Simulation summary

According to r²SCAN+rVV10, a random solid solution of SnS1−xTex (x = 0.25) (space group Pnma) has an average nearest-neighbor distance d(Sn–S) of 2.65 Å and an average nearest-neighbor distance d(Sn–Te) of 2.94 Å. According to DFT (r2SCAN), a random solid solution of (GaxAl1−x)2O3 (x = 0.625) (space group R-3c) has an average nearest-neighbor distance d(Ga–O) of 1.99 Å and an average nearest-neighbor distance d(Al–O) of 1.93 Å. At the DFT (r2SCAN) level, a random solid solution of Gd1.833Y1.167GaO6 (space group Cmc2_1) shows an average nearest-neighbor distance d(Gd–O) of 2.39 Å and an average nearest-neighbor distance d(Y–O) of 2.36 Å. At the DFT (r2SCAN) level, a random solid solution of Ni1−xPdx (x = 0.508) (space group Fm-3m) shows an average first-neighbour Ni–Ni interatomic distance of 2.60 Å, an average nearest-neighbor distance d(Ni–Pd) of 2.64 Å and an average first-neighbour Pd–Pd interatomic distance of 2.70 Å. At the r²SCAN+rVV10 level, a random solid solution of Bi4Ge0.7Sn0.3Te7 (space group P-3m1) shows an average nearest-neighbor distance d(Ge–Te) of 3.02 Å and an average nearest-neighbor distance d(Sn–Te) of 3.12 Å. According to DFT (r2SCAN), a random solid solution of CuGaxRh1−xO2 (x = 0.233) (space group R-3m) has an average nearest-neighbor distance d(Ga–O) of 2.00 Å and an average nearest-neighbor distance d(Rh–O) of 2.05 Å. According to DFT (r2SCAN), a random solid solution of Sc1.5Ti1.5InN (space group Pm-3m) has an average nearest-neighbor distance d(Sc–N) of 2.19 Å and an average nearest-neighbor distance d(Ti–N) of 2.13 Å. According to DFT (r2SCAN), a random solid solution of ZnxPd1−xS (x = 0.733) (space group F-43m) has an average nearest-neighbor distance d(Zn–S) of 2.33 Å and an average nearest-neighbor distance d(Pd–S) of 2.39 Å. At the r²SCAN+rVV10 level, a random solid solution of GaSb1−xPx (x = 0.756) (space group F-43m) shows an average nearest-neighbor distance d(Ga–Sb) of 2.58 Å and an average nearest-neighbor distance d(Ga–P) of 2.38 Å. According to r²SCAN+rVV10, a random solid solution of PbSe1−xSx (x = 0.511) (space group Fm-3m) has an average nearest-neighbor distance d(Pb–Se) of 3.05 Å and an average nearest-neighbor distance d(Pb–S) of 2.99 Å. At the r²SCAN+rVV10 level, a random solid solution of PbTe1−xSx (x = 0.257) (space group Fm-3m) shows an average nearest-neighbor distance d(Pb–Te) of 3.23 Å and an average nearest-neighbor distance d(Pb–S) of 3.07 Å. At the DFT (r2SCAN) level, a random solid solution of CdxSr1−xCN2 (x = 0.733) (space group R-3m) shows an average nearest-neighbor distance d(Cd–N) of 2.39 Å and an average nearest-neighbor distance d(Sr–N) of 2.58 Å. According to DFT (r2SCAN), a random solid solution of FexNi1−xSi (x = 0.5) (space group P2_13) has an average first-neighbour Fe–Fe interatomic distance of 2.74 Å, an average nearest-neighbor distance d(Fe–Ni) of 2.72 Å, an average nearest-neighbor distance d(Fe–Si) of 2.35 Å, an average first-neighbour Ni–Ni interatomic distance of 2.69 Å and an average nearest-neighbor distance d(Ni–Si) of 2.39 Å. At the DFT (r2SCAN) level, a random solid solution of Ca(CuxAu1−x)2Si2 (x = 0.75) (space group I4/mmm) shows an average nearest-neighbor distance d(Cu–Si) of 2.41 Å and an average nearest-neighbor distance d(Au–Si) of 2.50 Å. According to DFT (r2SCAN), a random alloy of Zr0.625Ti0.375O2 (space group P21/c) has an average nearest-neighbor distance d(Zr–O) of 2.15 Å and an average nearest-neighbor distance d(Ti–O) of 2.08 Å. According to DFT (r2SCAN), a random alloy of Cr0.5Ni0.5B (space group Cmcm) has an average nearest-neighbor distance d(Cr–B) of 2.17 Å and an average nearest-neighbor distance d(Ni–B) of 2.17 Å.